Sc3GeB in Pm-3m, No. 221 / r2SCAN / crystallographic density D_x 3.82 g/cm³ / energy above the lowest-energy combination of other phases 171 meV per atom / cohesive energy of the solid 5.02 eV atom⁻¹ / total density of states (TDOS) at E_F 0.22 per eV per atom
LuScFeNi6 in R-3m, No. 166 / r2SCAN / crystallographic density D_x 8.72 g/cm³ / energy above the lowest-energy combination of other phases 26 meV per atom / cohesive energy of the solid 4.89 eV atom⁻¹ / total density of states (TDOS) at E_F 0.83 per eV per atom
B4H4S6 in P-1, No. 2 / r²SCAN+D4 / crystallographic density D_x 1.63 g/cm³ / energy above the lowest-energy combination of other phases 71 meV per atom
TaO(AsO4) in P4/n / r²SCAN+rVV10 / crystallographic density D_x 6.57 g/cm³ / energy above the lowest-energy combination of other phases -57 meV per atom / cohesive energy of the solid 5.92 eV atom⁻¹
BiRhO4 in I41md, No. 109 / r2SCAN / crystallographic density D_x 8.45 g/cm³ / energy above the lowest-energy combination of other phases 118 meV per atom / cohesive energy of the solid 4.11 eV atom⁻¹ / total density of states (TDOS) at E_F 0.34 per eV per atom
K3Au5In in Imma, No. 74 / PBE / crystallographic density D_x 8.30 g/cm³ / energy above the lowest-energy combination of other phases -4 meV per atom / cohesive energy of the solid 2.57 eV atom⁻¹ / total density of states (TDOS) at E_F 0.291 per eV per atom
NaYCu2O4 in P4/mmm, No. 123 / PBEsol / crystallographic density D_x 5.50 g/cm³ / total density of states (TDOS) at E_F 0.19 per eV per atom
Cs2CaSn4 in Cmcm, No. 63 / PBE / crystallographic density D_x 3.82 g/cm³ / energy above the lowest-energy combination of other phases 75 meV per atom / cohesive energy of the solid 2.61 eV atom⁻¹